Calculated properties

Formula, Symmetry, Method, Result
lanthanum hexaboride, No. 221, MACE-MPA-0 (machine-learned potential), conventional cell volume 72.81 Å³; number of formula units Z 1
YSc3AlN5, Cm, DFT-PBEsol, conventional cell volume (20 atoms) 226.6 Å³
LiCaAlSb2, No. 47, DFT-PBE, conventional cell volume (Z = 1) 167.9 Å³; volume per atom 33.57 Å³
TiCoAl2, No. 139, SevenNet-0 (machine-learned potential), conventional cell volume (Z = 2) 111.7 Å³
Pd8Ni3Pt, No. 1, PET-OMat-S (machine-learned potential), conventional cell volume 172.6 Å³; number of formula units Z 1
AgPb2, No. 191, DFT-PBEsol, conventional cell volume 78.29 Å³; number of formula units Z 1
cerium sulfide iodide, No. 61, r2SCAN+rVV10, conventional cell volume (24 atoms) 741.8 Å³; volume per atom 30.91 Å³
KNa2Pu2O7, No. 63, DFT-r2SCAN, conventional cell volume 721.4 Å³; number of formula units Z 4
Si3C2Ge, I-4m2, DFT-PBE, conventional cell volume 160.6 Å³; number of formula units Z 2
CsTa3O6(SeO3)2, No. 164, r2SCAN+D4, conventional cell volume 280.1 Å³; number of atoms in the cell 18
TlCu2Se2, No. 139, DFT-r2SCAN, conventional cell volume (10 atoms) 212.8 Å³
Ga4N2PAs, No. 121, DFT-PBEsol, conventional cell volume 253.9 Å³; number of atoms in the cell 16
lead(II) selenide, No. 216, DFT-PBE, conventional cell volume (8 atoms) 328.6 Å³
TiMoRu3Co3, No. 99, rVV10, conventional cell volume (Z = 1) 105.8 Å³
Cu3Zn2S5, R3m, DFT-r2SCAN, "conventional cell volume (hexagonal axes, 30 atoms) 543.9 Å³; volume per atom 18.13 Å³"
Zr4NO, No. 109, DFT-r2SCAN, conventional cell volume (24 atoms) 385.8 Å³; volume per atom 16.07 Å³